First-principles data

V$_{1.5}$Cr$_{0.5}$WO$_{6}$ [P4$_{2}$/mnm], randomly substituted solid solution / DFT-HSE06 / calculated electronic band gap: 2.19 eV